{"compound": "Cs3PO2S2", "space_group": "Imm2", "method": "r2SCAN meta-GGA", "minimum optical phonon frequency ω_min at the Γ point (imaginary modes negative) [cm^-1]": -44.11, "mean clamped-ion dielectric constant": 2.928, "static refractive index n(0) averaged over directions": 1.711}
{"compound": "NaB6C", "space_group": "Amm2", "system": "+1% (001) biaxial strain", "method": "DD-r2SCANH", "calculated smallest valence-to-conduction band gap at the same k-point [eV]": 2.591}
{"compound": "BaSr9Ca4", "space_group": "P63/mmc", "method": "r2SCAN meta-GGA", "Ba–Sr nearest-neighbor distance [angstrom]": 3.76, "shortest Ca–Ca bond length [angstrom]": 3.78, "Sr–Ca nearest-neighbor distance [angstrom]": 4.05}
{"compound": "ordered SrMg2.5Zn2.5", "space_group": "Pmmm", "method": "r2SCAN meta-GGA", "plasma frequency [eV]": 5.21, "Fermi-surface rms average of vF [×10⁵ m/s]": 7.34, "product of electrical resistivity ρ and carrier mean free path λ [×10⁻¹⁶ Ω m²]": 14.3, "min. plasma freq. [eV]": 4.56, "largest principal plasma frequency [eV]": 5.81, "electrical resistivity times electron mean free path (ρ·λ) for transport along the best axis [×10⁻¹⁶ Ω m²]": 11.8}
{"compound": "La3Ti2O4N3", "space_group": "I-4m2", "method": "r2SCAN meta-GGA", "energy above the convex hull [meV atom⁻¹]": 30, "E_coh per atom [eV per atom]": 6.68, "volumetric mass density [g/cm³]": 6.42}
{"compound": "ScSeS", "space_group": "C2/m", "system": "electrons as charge carriers", "method": "r2SCAN with spin–orbit coupling", "remark": "The undoped crystal's own electrons and holes change the coefficient by 10 μV/K or more up to 10¹⁹ per cm³ at 600 K and up to 10²⁰ at 900 K, and the second set's often at heavier doping and lower temperature too. Those values hang on the gap, and on giving electrons and holes the same relaxation time. r2SCAN usually makes a gap too narrow. HSE06 gives these bands a gap of 0.89 eV", "thermopower at 900 K for a doping level of 1e+18 cm⁻³ [μV/K]": -9, "thermopower at 900 K for a doping level of 1e+19 cm⁻³ [μV/K]": -82, "thermopower at 900 K for a doping level of 1e+20 cm⁻³ [μV/K]": -224, "thermopower at 900 K for a doping level of 1e+21 cm⁻³ [μV/K]": -91}
{"compound": "C4H7LiO2", "space_group": "P21/c", "method": "r2SCAN+rVV10", "bulk modulus B0 [GPa]": 14}
{"compound": "Rb2CeBiSe4", "space_group": "P2/m", "method": "r2SCAN+rVV10", "electron effective mass for density of states calculations [m0]": 0.60, "Nc at 300 K [cm⁻³]": 1.2e+19, "ΔE to next CB (same spin) [eV]": 0.02, "hole density-of-states effective mass [m0]": 17, "Nv at 300 K [cm⁻³]": 1.7e+21, "energy offset ΔE to the next same-spin valence band [eV]": 1.45}
{"compound": "NiAs-type CoSe", "space_group": "P63/mmc", "method": "r2SCAN meta-GGA", "Co 3d orbital occupancy per atom": 7.7, "DOS-weighted average of E − EF over occupied Co 3d states [eV]": -2.01, "Se 4p orbital occupancy per atom": 4.6, "DOS-weighted average of E − EF over occupied Se 4p states [eV]": -4.36}
{"compound": "Co2Ni3Ru3", "space_group": "Immm", "method": "DFT (PBEsol)", "formation energy per atom [eV per atom]": 0.13}
{"compound": "Ba2Sc2O5", "space_group": "Ima2", "system": "evaluated at temperature T = 300 K", "method": "r2SCAN meta-GGA", "a-axis lattice thermal conductivity of a single 100 nm grain [W m-1 K-1]": 1.8, "grain-interior phonon thermal conductivity parallel to b at 100 nm grain size [W m-1 K-1]": 2.1, "phonon thermal conductivity in the c direction inside one 100 nm grain [W m-1 K-1]": 2.5}
{"compound": "Sc2SbSe", "space_group": "R3m", "method": "HSE06 hybrid DFT", "electronic density of states near the Fermi level (within about 0.2 eV) [states/eV per atom]": 0.583, "Fermi velocity averaged over the Fermi surface [10⁵ m/s]": 3.412}
{"compound": "film of BaMoO3 (111) [Pm-3m] on Ta3N5 (110) [Cmcm]", "method": "r2SCAN+rVV10 with HSE06 band edges", "remark": "this method failed a lab check: a barrier's change between two metals on one substrate", "φBn [eV]": 0.24, "φBp [eV]": 1.99}
{"compound": "Fe2Pd2Al", "space_group": "R-3m", "method": "EAM (force field)", "minimum optical phonon frequency ω_min at the Γ point (imaginary modes negative) [cm^-1]": 133.9}
{"compound": "TlBiTe2", "space_group": "R-3m", "system": "tellurium vacancy, in the growth limit that most favours this defect", "method": "r2SCAN+rVV10 with HSE06 band edges", "remark": "further charges may be stable", "E_f(q = +2, EF = E_VBM) [eV]": 0.50, "E_f(q = +1, EF = E_VBM) [eV]": 1.04, "E_f(q = 0, EF = E_VBM) [eV]": 1.36, "E_f(q = -1, EF = E_VBM) [eV]": 2.13, "E_f(q = -2, EF = E_VBM) [eV]": 2.41}
{"compound": "CsLu2F8", "space_group": "Cmmm", "method": "r2SCAN meta-GGA", "energy above the convex hull [meV atom⁻¹]": 10, "E_coh per atom [eV per atom]": 5.26, "volumetric mass density [g/cm³]": 6.30}
{"compound": "Ba2PtAuAl4", "system": "(010)-oriented film, ≈8-Å-thick layer with the outermost Al substituted by In, indices in the ordered crystal's lattice basis", "method": "HISS+SOC", "calculated band-gap energy [eV]": 0.00}
{"compound": "La3AgAl3Si2", "space_group": "P-62m", "method": "r2SCAN meta-GGA", "L* (CIELAB colour)": 81, "CIELAB a*": -2, "b* coordinate in CIELAB colour space": 3, "metric chroma C*ab": 3}
{"compound": "MgBeGe2P4", "space_group": "I-4", "system": "-3.6% biaxial strain in the (001) plane", "method": "rSCAN", "energy difference ΔE with respect to the unstrained lattice [meV atom⁻¹]": 22.30, "direction-averaged in-plane stress σip (positive for tension) [GPa]": -5.277}
{"compound": "α-MoO3", "space_group": "Pnma", "system": "interstitial Li", "method": "HSE06 hybrid DFT", "remark": "further charges may be stable", "ZPL position for hole capture by a center of charge 0 [eV]": 3.18, "lattice relaxation energy for hole capture by the 0 charge state [eV]": 0.76, "mean energy of the phonons coupled to hole capture by a centre of charge 0 [meV]": 80, "Huang–Rhys factor (lower bound) for hole capture in the 0 charge state": 9.6, "ΔEb (classical, nonradiative hole capture, q = 0) [eV]": 1.92, "luminescence peak if a centre of charge 0 captures a hole radiatively [eV]": 2.42}
{"compound": "Mg4Pt2InGe", "space_group": "P-6m2", "method": "r2SCAN meta-GGA", "volume per atom [Å³ per atom]": 18.7}
{"compound": "Pd3Nb6S16Br2", "space_group": "P1", "system": "far pair", "method": "HISS", "remark": "doubtful: it includes the strain energy of another functional's geometry", "defect–defect interaction energy (negative if attractive) [eV]": -0.088}
{"compound": "K3Ca2IrO6", "space_group": "C2/m", "method": "r2SCAN meta-GGA", "energy offset ΔE to the next same-spin valence band [eV]": 0.29}
{"compound": "TiGaB", "space_group": "P-6m2", "system": "+0.5% (0001) biaxial strain", "method": "HSE06 hybrid DFT", "minimum optical phonon frequency ω_min at the Γ point (imaginary modes negative) [cm^-1]": 10.28}
{"compound": "TlEu2Se3", "space_group": "Immm", "method": "r2SCAN+rVV10", "magnetic moment on the europium atom [μB]": 6.63}
{"compound": "ordered Sn0.8Ge0.2Se", "space_group": "I4", "system": "electrons as charge carriers", "method": "HSE06 with spin–orbit coupling", "thermopower at 300 K for a doping level of 1e+18 cm⁻³ [μV/K]": -432, "thermopower at 300 K for a doping level of 1e+19 cm⁻³ [μV/K]": -236, "thermopower at 300 K for a doping level of 1e+20 cm⁻³ [μV/K]": -73, "thermopower at 300 K for a doping level of 1e+21 cm⁻³ [μV/K]": -24}
{"compound": "Sc4AsSb2Bi", "space_group": "P2/m", "system": "-2.4% (001) biaxial strain", "method": "PET-OMAD-S (machine-learned potential)", "minimum optical phonon frequency ω_min at the Γ point (imaginary modes negative) [cm^-1]": 64.79}
{"compound": "Bi2Se3", "space_group": "P21/m", "measured": "Bi2Se3 (R-3m): Debye temperature 182 K (0 K); Bi2Se3 (rhombohedral, R-3m): Young's modulus 58.6 GPa (298 K, 360 nm polycrystalline (001)-oriented film on sapphire, nanoindentation)", "method": "PET-OMAD-S (machine-learned potential)", "arithmetic mean of the Voigt and Reuss shear moduli [GPa]": 12.32, "Hill Young's modulus EH [GPa]": 32.03, "Poisson's ratio (Voigt–Reuss–Hill average)": 0.299, "speed of sound (longitudinal, polycrystalline) [km/s]": 2.449, "polycrystalline transverse sound velocity [km/s]": 1.310, "θD from the mean sound velocity [K]": 139.8}
{"compound": "RuAl (111) [Pm-3m] with a SrSn2As2 (0001) [R-3m] overlayer", "method": "r2SCAN+rVV10", "work of interfacial separation [J m-2]": 3.42, "shortest interatomic distance across the interface [angstrom]": 2.53, "contact potential difference Φ(film) − Φ(substrate) [eV]": -0.85}
{"compound": "NaPO3", "space_group": "P-1", "system": "sodium vacancy, Wyckoff position 2i (0.06, 0.25, 0.28)", "method": "r2SCAN with HSE06 band edges", "remark": "further charges may be stable", "acceptor ionization energy (0/1−) [eV]": 2.24, "E_CBM - E(0/1−) [eV]": 4.96}
{"compound": "Ca2Au4Zn3Al", "space_group": "P-4m2", "method": "r2SCAN meta-GGA", "formation energy per atom [eV per atom]": -0.56}
{"compound": "Mg3Fe2O7", "space_group": "Cmc21", "system": "(110) facet, O-terminated, with Mg and O beneath, from the bulk band edges", "method": "r2SCAN+U", "VBM depth below vacuum [eV]": 6.06}